{"formula": "Br6LaNaPb", "sg": "P3, no. 143", "xc": "evGW0@r²SCAN", "calculated minimum direct energy gap [eV]": 5.742}
{"formula": "magnesium hafnate (MgHfO3)", "sg": "P4mm, no. 99", "xc": "LDA", "calculated minimum direct energy gap [eV]": 2.310}